DFT results

Task: estimate the DFT (r2SCAN) result for ErZnGa (P63mc).
Answer: phonon cutoff energy 28 meV

Q: What does DFT (r2SCAN) give for TmTl3 (Pm-3m)?
A: The phonon cutoff energy is 14 meV.